## Cs₂FeO₄ (cesium ferrate) in Pnma, no. 62
r2SCAN results
unit cell volume: 587.7 Å³
number of formula units Z: 4

## Ag2F in P-3m1
PBE+D4 results
unit cell volume (Z = 1): 44.95 Å³

## FIRb in I4/mmm, no. 139
r2SCAN results
unit cell volume (Z = 4): 365.2 Å³

## Co₂LaPbSi in I4mm, no. 107
r2SCAN results
unit cell volume: 188.9 Å³
number of atoms in the cell: 10

## AlGe₃Hf₈ in P422, no. 89
PBEsol results
unit cell volume (12 atoms): 227.5 Å³

## CoNi5Si2 in P4/mmm
r2SCAN results
unit cell volume: 83.36 Å³
number of atoms in the cell: 8
volume per atom: 10.42 Å³

## Mg₃N₄SiSr in I4₁/a, no. 88
rVV10 results
unit cell volume (Z = 16): 1849 Å³
volume per atom: 12.84 Å³

## CO₈Si₂Sn in P3m1, no. 156
PET-OMat-S (machine-learned potential) results
unit cell volume (12 atoms): 212.9 Å³

## Sb₂Sr in P2₁/m, no. 11
r²SCANh results
unit cell volume (6 atoms): 195.4 Å³
volume per atom: 32.57 Å³

## Al₂NSiZr₃ in Fd3̄m, no. 227
r2SCAN results
unit cell volume: 1784 Å³
number of formula units Z: 16

## AlN₆Sc₄Y in P3m1, no. 156
r2SCAN results
unit cell volume (Z = 1): 136.6 Å³
volume per atom: 11.39 Å³

## Cs₃HIRbTe in I4mm, no. 107
PBEsol results
unit cell volume (Z = 2): 615.0 Å³
volume per atom: 43.93 Å³